Computed values

According to GGA-PBEsol, LaBiAl2O6 in Imm2 has a unit cell volume of 216.0 Å³ and a number of formula units Z of 2.

According to r²SCAN, LiCa4B3N6 in Im-3m has a conventional cell volume of 355.6 Å³ and a number of atoms in the cell of 28.

At the r²SCAN level, Ni2HfSi in Fm-3m shows a unit cell volume of 208.8 Å³ and a number of formula units Z of 4.

According to GGA-PBEsol, Pd2Au3In2Sn3 in P2/m has a unit cell volume of 206.2 Å³ and a number of atoms in the cell of 10.

According to PET-OMAD-S (machine-learned potential), W14TaMo in I-42m has a cell volume of 513.1 Å³ and a number of formula units Z of 2.

According to HSEsol, BaHgO2 in Pnnm has a conventional cell volume (8 atoms) of 162.9 Å³ and a volume per atom of 20.36 Å³.

At the r²SCAN level, Hg in Cmmm shows a cell volume V (2 atoms) of 52.72 Å³.

At the HSE06 level, ZrPt2In in P4_2/mmc shows a conventional cell volume of 294.5 Å³, a number of atoms in the cell of 16 and a volume per atom of 18.41 Å³.

At the r2SCAN+rVV10 level, CsAg2OsBr8 in P-1 shows a conventional cell volume (Z = 1) of 362.2 Å³ and a volume per atom of 30.18 Å³.

At the rMS-RPBEl level, Ag2Al2S2TeSe in P1 shows a unit cell volume of 197.6 Å³ and a number of formula units Z of 1.

At the r²SCAN level, NbRu2In in Fm-3m shows a cell volume V (16 atoms) of 255.2 Å³ and a volume per atom of 15.95 Å³.

According to r2SCAN+rVV10, Rb2AcBiSe4 in P2/m has a cell volume V (Z = 1) of 270.4 Å³ and a volume per atom of 33.80 Å³.

At the r2SCAN+rVV10 level, Rb5AuI4 in I4/mmm shows a volume of the unit cell (Z = 2) of 944.8 Å³.

According to GGA-PBE, PdNi3Si2 in P-3m1 has a volume of the conventional unit cell (6 atoms) of 71.63 Å³.

According to r²SCAN, Ti3Mn2Rh in P4/mmm has a unit cell volume (Z = 1) of 81.96 Å³.

At the LDA level, HfZrSe4 in P2/m shows a unit cell volume of 139.1 Å³ and a number of formula units Z of 1.